Simulation summary

| Crystal | Symmetry | Functional | Remark | Result |
|---|---|---|---|---|
| triclinic C<sub>9</sub>H<sub>11</sub>ClFNPd | No. 2 | r2SCAN+rVV10 | - | unit cell volume 468.0 Å³; number of formula units Z 2 |
| orthorhombic CsZnPSe<sub>4</sub> | No. 23 | r2SCAN+rVV10 | - | unit cell volume 456.5 Å³; number of atoms in the cell 14; volume per atom 32.61 Å³ |
| cubic MgMnO<sub>3</sub> | No. 221 | PBEsol | - | unit cell volume (5 atoms) 49.34 Å³ |
| orthorhombic BeCd<sub>3</sub>Se<sub>2</sub>Te<sub>2</sub> | No. 25 | PBEsol | doubtful: two programs disagree under PBEsol | unit cell volume 221.7 Å³; number of formula units Z 1 |
| BaAg2SiS3Se | P1 | PBEsol | - | unit cell volume (8 atoms) 183.6 Å³; volume per atom 22.95 Å³ |
| tetragonal FeCo<sub>5</sub>Zn<sub>2</sub> | No. 139 | MACE-MPA-0 (machine-learned potential) | - | unit cell volume 188.8 Å³; number of formula units Z 2 |
| trigonal Zr<sub>2</sub>MoN<sub>3</sub> | No. 164 | PBEsol | - | unit cell volume (Z = 1) 66.67 Å³; volume per atom 11.11 Å³ |
| orthorhombic Zr<sub>3</sub>TiSe<sub>8</sub> | No. 65 | HSE06 | - | unit cell volume 612.0 Å³; number of formula units Z 2; volume per atom 25.50 Å³ |
| tetragonal Ti<sub>2</sub>PdPtGe<sub>2</sub> | No. 115 | r2SCAN | - | unit cell volume 104.4 Å³; number of formula units Z 1 |
| CoNi3GeSi3 | Imm2 | MACE-MPA-0 (machine-learned potential) | - | unit cell volume (Z = 4) 380.4 Å³; volume per atom 11.89 Å³ |
| ThCr2Si2-type SrCo2Si2 | I4/mmm | r2SCAN | - | unit cell volume (10 atoms) 165.7 Å³ |
| trigonal RbNiO<sub>6</sub>I | No. 149 | PBEsol | - | unit cell volume 137.3 Å³; number of formula units Z 1 |
| tetragonal Sn<sub>2</sub>STe | No. 123 | MACE-MPA-0 (machine-learned potential) | - | unit cell volume (4 atoms) 116.5 Å³ |
| trigonal WIr<sub>2</sub>Si<sub>2</sub> | No. 164 | OFR2 | - | unit cell volume 73.78 Å³; number of formula units Z 1 |
| monoclinic PbSnS<sub>2</sub> | No. 12 | r2SCAN | - | unit cell volume (16 atoms) 409.9 Å³ |
| Ba2AuN | R3m | r2SCAN | - | unit cell volume (hexagonal axes) 336.9 Å³; number of atoms in the cell 12; volume per atom 28.07 Å³ |
| monoclinic YMo<sub>2</sub>Mn | No. 11 | r2SCAN | - | unit cell volume 636.5 Å³; number of formula units Z 8 |
| VPd3Pt4 | C2/m | r2SCAN | - | unit cell volume (16 atoms) 236.0 Å³ |
| tetragonal ScZr<sub>2</sub>Si | No. 119 | PET-OMAD-S (machine-learned potential) | - | unit cell volume (8 atoms) 154.3 Å³ |
| rhombohedral Ba<sub>2</sub>LaOsO<sub>6</sub> | No. 148 | HSE06 | - | unit cell volume (hexagonal axes, Z = 3) 470.4 Å³ |
| SrSnSb2O8 | C2/m | SevenNet-l3i5 (machine-learned potential) | - | unit cell volume (24 atoms) 394.5 Å³ |
| tetragonal TiNb | No. 141 | MACE-MPA-0 (machine-learned potential) | - | unit cell volume 280.9 Å³; number of atoms in the cell 16; volume per atom 17.56 Å³ |
| monoclinic TiWGa<sub>6</sub> | No. 12 | PET-OMat-S (machine-learned potential) | - | unit cell volume (16 atoms) 250.0 Å³; volume per atom 15.62 Å³ |
| monoclinic Ge<sub>3</sub>Sb<sub>4</sub> | No. 6 | r2SCAN+rVV10 | - | unit cell volume 2138 Å³; number of formula units Z 11 |
| rock-salt GaAs | - | MACE-MPA-0 (machine-learned potential) | - | unit cell volume (Z = 4) 151.6 Å³ |
| rutile WO<sub>2</sub> | No. 136 | PBEsol | - | unit cell volume (Z = 2) 66.04 Å³ |
| tetragonal HfTiV<sub>2</sub>Pd<sub>12</sub> | No. 139 | MACE-MPA-0 (machine-learned potential) | - | unit cell volume 490.5 Å³; number of formula units Z 2 |
| PdHg | P213 | r2SCAN | - | unit cell volume (8 atoms) 144.9 Å³ |
| rhombohedral PtTe | No. 166 | r2SCANh | - | unit cell volume (hexagonal axes, 12 atoms) 279.4 Å³; volume per atom 23.28 Å³ |
| MnCoFe6 | Pmm2 | MEAM (force field) | - | unit cell volume (8 atoms) 94.04 Å³; volume per atom 11.75 Å³ |
| rhombohedral GdCuO<sub>2</sub> | No. 166 | r2SCAN | - | unit cell volume (hexagonal axes) 192.0 Å³; number of formula units Z 3 |
| orthorhombic AuCuO | No. 63 | MACE-MPA-0 (machine-learned potential) | doubtful: it relaxed to a cell whose proportions differ from the given one's by over 8% | unit cell volume 191.9 Å³; number of atoms in the cell 12; volume per atom 15.99 Å³ |